Simulation summary

Ba2AuScO4 (P4/mmm) by r²SCAN -> root-mean-square displacement of Ba along one axis at 0 K 0.037 Å, root-mean-square displacement of Au along one axis at 0 K 0.035 Å, root-mean-square displacement of Sc along one axis at 0 K 0.040 Å, root-mean-square displacement of O along one axis at 0 K 0.064 Å